Computed values

[PBEsol+DMFT at 600 K with a fixed double counting, paramagnetic] Ti₄GaC₂ in #63: DMFT-calculated electronic gap of the paramagnet = 0.0 eV, m*/m_DFT from DMFT = 1.16, Sommerfeld parameter γ per f.u. in dynamical mean-field theory (DMFT) = 10.8 mJ/(mol K²), instantaneous local moment from dynamical mean-field theory = 1.587 μB, long-lived local magnetic moment (DMFT) = 0.16 μB
[PBEsol+DMFT at 600 K with a fixed double counting, paramagnetic] Co₃Ga₂Sb₂ in #71: DMFT-calculated electronic gap of the paramagnet = 0.0 eV, m*/m_DFT from DMFT = 1.53, Sommerfeld parameter γ per f.u. in dynamical mean-field theory (DMFT) = 22.7 mJ/(mol K²), largest DMFT instantaneous on-site magnetic moment (z component) = 1.38 μB, largest long-time local moment (z component, paramagnetic DMFT) = 0.33 μB
[PBEsol+DMFT at 600 K with a fixed double counting, paramagnetic] TiMoB2 in Pmc21, double counting: fixed, bands: pbesol, kelvin: 600: DMFT-calculated electronic gap of the paramagnet = 0.0 eV, m*/m_DFT from DMFT = 1.10, Sommerfeld parameter γ per f.u. in dynamical mean-field theory (DMFT) = 1.9 mJ/(mol K²), largest long-time local moment (z component, paramagnetic DMFT) = 0.10 μB, largest DMFT instantaneous on-site magnetic moment (z component) = 1.72 μB
[r2SCAN+DMFT at 600 K with a fixed double counting, paramagnetic] Fe₅Ni₅Si₆ in #38, double counting: fixed, bands: r2scan, kelvin: 600: DMFT-calculated electronic gap of the paramagnet = 0.0 eV, largest long-time local moment (z component, paramagnetic DMFT) = 0.80 μB, largest DMFT instantaneous on-site magnetic moment (z component) = 1.85 μB
[PBEsol+DMFT at 600 K with a fixed double counting, paramagnetic] Ta8Mn7In5 in P-4m2: DMFT-calculated electronic gap of the paramagnet = 0.0 eV, m*/m_DFT from DMFT = 1.11, Sommerfeld parameter γ per f.u. in dynamical mean-field theory (DMFT) = 20.1 mJ/(mol K²), largest DMFT instantaneous on-site magnetic moment (z component) = 1.76 μB, long-lived local magnetic moment (DMFT) = 0.09 μB
[r2SCAN+DMFT at 600 K with a fixed double counting, paramagnetic] Fe2NiSi in F-43m: DMFT-calculated electronic gap of the paramagnet = 0.0 eV
[r2SCAN+DMFT at 600 K with a fixed double counting, paramagnetic] Fe2Be in I4/mcm: DMFT-calculated electronic gap of the paramagnet = 0.0 eV, largest DMFT instantaneous on-site magnetic moment (z component) = 2.04 μB, largest long-time local moment (z component, paramagnetic DMFT) = 1.11 μB
[r2SCAN+DMFT at 300 K with a fixed double counting, paramagnetic] MnGaGe in #129, double counting: fixed, bands: r2scan, kelvin: 300: DMFT-calculated electronic gap of the paramagnet = 0.0 eV, largest long-time local moment (z component, paramagnetic DMFT) = 2.21 μB, largest DMFT instantaneous on-site magnetic moment (z component) = 2.82 μB